Computed values

Co1 Hf1 Rh1 Ti1 [No. 216] / r²SCAN / ratio of absorption cross-section to particle volume for a small sphere suspended in water at wavelengths of 400 to 700 nm: 13 μm²/μm³ / ratio of absorption cross-section to particle volume for a small sphere suspended in water at wavelengths of 700 to 1350 nm: 6.7 μm²/μm³
Rh2 Sb2 Sr1 [No. 12] / r²SCAN / bulk modulus B: 75 GPa
As1 Hf1 Ti1 [No. 139], (112) surface plane / r²SCAN / specific surface energy: 1.75 J/m^2
C₇H₁₄O₂Cl₂ [No. 1] / r2SCAN+rVV10 / second-order elastic constant C24: 5.9 GPa / second-order elastic constant C25: -0.2 GPa / second-order elastic constant C26: -2.3 GPa / second-order elastic constant C34: 15.7 GPa / second-order elastic constant C35: -5.7 GPa / second-order elastic constant C36: -2.1 GPa
Ga2 S5 Sr2 [No. 61], (001) surface plane, S termination above Sr, from the bulk band edges / HSE06 / surface ionisation energy: 5.52 eV
Bi1 Cd1 Sb1 Zn2 [No. 156], superlattice with a 3 + 3 repeat / r2SCAN-L (remark: doubtful: it includes the strain energy of another functional's geometry) / E_f: 0.04 eV per atom
C2 Cr4 Ga1 Zn1 [No. 187] / GGA-PBEsol / bulk modulus B: 202 GPa
Co1 In1 Sc3 [No. 194], under uniaxial strain of -2.4% in the [1-100] direction / r²SCAN / a: 6.791 angstrom / c-axis length: 5.123 angstrom / mass density: 4.929 g/cc / mean nearest-neighbour distance: 2.594 angstrom / minimum distance from Co to its nearest neighbors: 2.428 angstrom / maximum first-shell Co–neighbour separation r_max: 2.561 angstrom
Hf3 Nb8 Zr1 [No. 160] / r²SCAN / EFG Vzz (Zr): -0.57 ×10²¹ V/m² / η of the EFG at Zr: 0.00 / magnitude of e²qQ/h at the Zr site: 2.44 MHz / highest nuclear quadrupole resonance frequency of zirconium: 0.732 MHz
Hf3 O1 Rh1 [No. 63], (130) surface plane / GGA-PBEsol / specific surface energy: 1.86 J/m^2
Al2 Ba2 Co1 F14 Mn1 [No. 15] / r2SCAN+U / energy above hull (E_hull): 0.0 meV atom⁻¹ / mass density: 4.64 g/cc
Ge1 O5 Si1 Zn1 [No. 15] / AK13 / ⟨ε∞⟩: 3.197 / n_avg (long-wavelength limit, mean over directions): 1.788